- Ce2PuO6 [P-3m1]: r²SCAN V/N 13.3 Å^3/atom
- C22H46N6S2 [P-1]: HSE06 computed bandgap 5.18 eV